{"formula": "ordered Sr0.5Ca0.5VO3", "sg": "#26", "xc": "HSE", "theoretical energy gap [eV]": 1.59}
{"formula": "PuNaFr2I6", "sg": "#225", "xc": "r²SCAN+rVV10", "E_hull [meV per atom]": 0.0, "density ρ [g/cm³]": 5.33, "formation energy with SOC [eV per atom]": -1.559}
{"formula": "BaCsPO4 (011) surface", "sg": "#11", "xc": "r²SCAN", "surface energy σ [J m-2]": 0.31}
{"formula": "Ir6AgPt", "sg": "#123", "xc": "HSE12s", "theoretical energy gap [eV]": 0.00}
{"formula": "CdSb2I2", "sg": "#166", "case": "temperature: 300", "xc": "Boltzmann equation in r²SCAN+D4", "orientation-averaged phonon thermal conductivity at 300 K from r²SCAN Boltzmann transport calculations [W/m-K]": 1.95, "lattice thermal conductivity along the least conductive direction at 300 K (BTE, r2SCAN) [W/m-K]": 0.30, "highest-to-lowest directional ratio of lattice thermal conductivity κl at 300 K obtained by solving the BTE with r2SCAN force constants": 9.12, "mean phonon Γ/ω at 300 K (r2SCAN BTE) [%]": 4.01, "off-diagonal fraction κOD/κL at 300 K (BTE, r2SCAN) [%]": 3.12}
{"formula": "LaPd3H6", "sg": "R3", "case": "(20-25) surface", "xc": "r²SCAN+rVV10", "surface energy σ [J m-2]": 0.90}
{"formula": "AgPt2Ta", "sg": "#139", "case": "lattice fixed to that of HfPt2Ag", "xc": "r²SCAN", "ρ0λ within the basal plane [10⁻¹⁶ Ω m²]": 34.58, "c-axis resistivity–mean free path product [10⁻¹⁶ Ω m²]": 30.64}
{"formula": "WCo6Ge", "sg": "Fm-3m", "case": "u: 7.9, j: 0.93, double counting: fixed, bands: r2scan, kelvin: 600", "xc": "r²SCAN+DMFT at 600 K with U = 7.9 eV, J = 0.93 eV and a fixed double counting", "DMFT magnetic-ion character of the band-edge states (lesser of the two edge values, 0 if there is no gap or a broad band defines it) [%]": 0.00}